| Crystal | Symmetry | Theory | Result |
|---|---|---|---|
| monoclinic NpTe₂Br₂ | #12 | r2SCAN+rVV10 shifted to the HSE06 gap | n at 589 nm along the indicatrix axis 57° from the crystallographic c axis 1.63; refractive index at 589 nm in a direction 4° from the b axis 2.26; refractive index at 589 nm in a direction 33° from the a axis 3.87 |
| tetragonal Rb₂NaAuF₆ | #87 | r2SCAN shifted to the HSE06 gap | n⊥c (λ = 589 nm) 1.60; refractive index nc at 589 nm 1.48 |
| CuVF6 | I4/mmm | r2SCAN shifted to the HSE06 gap | n⊥c (λ = 589 nm) 1.55; refractive index nc at 589 nm 1.60 |
| trigonal NaAgMnTe₂ | #156 | r2SCAN+rVV10 shifted to the HSE06 gap | n⊥c (λ = 589 nm) 2.99; refractive index nc at 589 nm 3.00 |
| ScCrO2Cl2 | Pmm2 | r2SCAN+U+rVV10 shifted to the HSE06 gap | refractive index at 589 nm for light polarized along a 2.05; index of refraction for b-polarized light (589 nm) 1.96; refractive index nc at 589 nm 1.95 |
| monoclinic AgMg₂WO₆ | #14 | r2SCAN shifted to the HSE06 gap | index of refraction for b-polarized light (589 nm) 0.74; refractive index at 589 nm in a direction 10° from the a axis 0.72; n(589 nm) nearly ⊥ ab 2.31 |
| monoclinic Na₂Al₂O(BO₃)₂ | #9 | r2SCAN shifted to the HSE06 gap | n(589 nm) nearly ⊥ ab 1.51; index of refraction for b-polarized light (589 nm) 1.56; refractive index at 589 nm in a direction 3° from the a axis 1.57 |
| Rb2CaCe2Se6 | C2/m | r2SCAN+rVV10 shifted to the HSE06 gap | refractive index n for 589 nm light polarised normal to (001) 2.39; index of refraction for b-polarized light (589 nm) 3.01; refractive index at 589 nm for light polarized along a 3.02 |
| BiScO3 | Pnma | r2SCAN shifted to the HSE06 gap | refractive index at 589 nm for light polarized along a 2.44; index of refraction for b-polarized light (589 nm) 2.46; refractive index nc at 589 nm 2.50 |
| KPaTe2Cl | P21/m | r2SCAN+rVV10 shifted to the HSE06 gap | refractive index at 589 nm for light polarized along a 2.13; refractive index n for 589 nm light polarised normal to (001) 2.31; index of refraction for b-polarized light (589 nm) 2.52 |
| monoclinic Cs₂CdO₂ | #12 | r2SCAN+rVV10 shifted to the HSE06 gap | index of refraction for b-polarized light (589 nm) 1.81; refractive index at 589 nm in a direction 29° from the a axis 1.91; n at 589 nm along the indicatrix axis 59° from the crystallographic c axis 2.08 |
| triclinic Ca₂(BO₃)(OH)·H₂O | #1 | r2SCAN shifted to the HSE06 gap | n at 589 nm along the indicatrix axis 41° from the crystallographic c axis 1.58; refractive index at 589 nm in a direction 6° from the b axis 1.63; refractive index at 589 nm in a direction 41° from the a axis 1.63 |
| Rb3GdI4Br2 | C2 | r2SCAN+rVV10 shifted to the HSE06 gap | n at 589 nm along the indicatrix axis 51° from the crystallographic c axis 1.70; index of refraction for b-polarized light (589 nm) 1.70; refractive index at 589 nm in a direction 29° from the a axis 1.72 |
| monoclinic V(CO₃)₂ | #14 | r2SCAN+U shifted to the HSE06 gap | index of refraction for b-polarized light (589 nm) 1.89; n at 589 nm along the indicatrix axis 3° from the crystallographic c axis 2.11; refractive index nearly perpendicular to (100) at a wavelength of 589 nm 2.28 |
| monoclinic C₅H₇FO₄ | #14 | r2SCAN+rVV10 shifted to the HSE06 gap | index of refraction for b-polarized light (589 nm) 1.54; n at 589 nm along the indicatrix axis 16° from the crystallographic c axis 1.57; refractive index at 589 nm in a direction 13° from the a axis 1.65 |
| rhombohedral Rb₃CeHo₃Se₈ | #166 | r2SCAN+rVV10 shifted to the HSE06 gap | n⊥c (λ = 589 nm) 2.64; refractive index nc at 589 nm 2.26 |